Computed values

| formula | space group | system | method | remark | result |
|---|---|---|---|---|---|
| LNO327-2222(201) surface | Cmcm | Ni termination above La and 2 O, from the bulk band edges | DFT (r2SCAN) | - | surface ionization energy 3.62 eV |
| GaRhF6 | R-3 | (10-11) surface, ending in half a plane of Ga over F, from the bulk band edges | hybrid DFT (HSE06) | - | surface ionization energy 8.37 eV |
| Ag2CdSnSeS3(111) surface | Cm | Ag termination above S, from the bulk band edges | hybrid DFT (HSE06) | - | surface ionization energy 6.19 eV |
| Ba12Cl5F19 | P-62m | (11-20) surface, ending in 2 F over 2 Cl, from the bulk band edges | hybrid DFT (HSE06) | - | surface ionization energy 8.05 eV |
| AgCd2AlO4 | I-42m | (001) surface, ending in half a plane of Cd over 2 O, from the bulk band edges | DFT (r2SCAN) | - | surface ionization energy 5.00 eV |
| Hf3S2SeTe3 | - | neutral Se_Te in a sheet, supercell of 36 atoms | r²SCAN+D3(BJ) | - | ionization potential 5.01 eV |
| AgZnScF6 | P-31c | (10-10) surface, ending in Zn (out of ZnSc) over half a plane of F, half a plane of F, Sc (out of ZnSc) and Ag2F4, from the bulk band edges | hybrid DFT (HSE06) | - | surface ionization energy 6.53 eV |
| Ca3Mn2O6 | I4/mmm | (103) surface, ending in Ca over 2 O, from the bulk band edges | r²SCAN+U | - | surface ionization energy 3.52 eV |
| CuPdSbS3(001) surface | P212121 | - | r²SCAN+rVV10 | - | surface ionization energy 5.34 eV |
| sodium niobium nitride NaNbN2 | R-3m | (10-11) facet, a half layer of Na termination above N, from the bulk band edges | hybrid DFT (HSE06) | - | surface ionization energy 4.03 eV |
| CuHg2BS4(102) surface | I-4 | S termination above CuHg2BS, from the bulk band edges | DFT (r2SCAN) | - | surface ionization energy 5.43 eV |
| AgAuCl4 (silver tetrachloroaurate) | C2/c | (100) facet, Cl termination above Cl and AgAu, from the bulk band edges | r²SCAN+rVV10 | - | surface ionization energy 6.93 eV |
| CrSeBr (chromium selenide bromide) | - | Sb_Se in a sheet, substitution level 1/12 | r²SCAN+rVV10 | doubtful | ionization potential 5.95 eV |
| RhSbS(110) surface | P213 | S termination above Rh, from the bulk band edges | DFT (r2SCAN) | - | surface ionization energy 5.33 eV |
| AgInS2 (silver indium disulfide) | R-3m | (11-20) facet, AgInS2 termination above AgInS2, from the bulk band edges | DFT (r2SCAN) | - | surface ionization energy 5.66 eV |
| ordered Mg0.5Cd0.5S(001) surface | P-4m2 | a half layer of Cd termination above S, from the bulk band edges | DFT (r2SCAN) | - | surface ionization energy 6.19 eV |
| BiMnS2Cl | Pnma | (001) surface, ending in Mn over S, from the bulk band edges | hybrid DFT (HSE06) | - | surface ionization energy 6.90 eV |
| LaTaON2 (lanthanum tantalum oxynitride) | Ima2 | (100) facet | r²SCAN+rVV10 | - | surface ionization energy 3.34 eV |
| strontium zinc arsenide SrZn2As2 | P-3m1 | (10-12) facet, As termination above Zn, from the bulk band edges | DFT (r2SCAN) | - | surface ionization energy 4.28 eV |
| (H3O)CdCl3(001) surface | Pnma | Cl termination above Cl and Cd, from the bulk band edges | hybrid DFT (HSE06) | - | surface ionization energy 8.45 eV |
| calcium molybdenum oxide Ca3MoO6 | R-3 | (11-20) facet, CaO (out of CaO2) termination above 2 O, Ca, 2 O, 2 Mo, 2 O, Ca, 2 O, CaO2 and 2 Ca, from the bulk band edges | DFT (r2SCAN) | - | surface ionization energy 5.80 eV |
| RhAsS(010) surface | Pca21 | S termination above Rh, from the bulk band edges | hybrid DFT (HSE06) | - | surface ionization energy 6.12 eV |
| SbN2F5(010) surface | Immm | 2 F termination above N, from the bulk band edges | hybrid DFT (HSE06) | - | surface ionization energy 12.02 eV |
| cesium magnesium cadmium sulfide Cs2Mg2CdS4 | Ibam | (001) facet | r²SCAN+rVV10 | - | surface ionization energy 3.22 eV |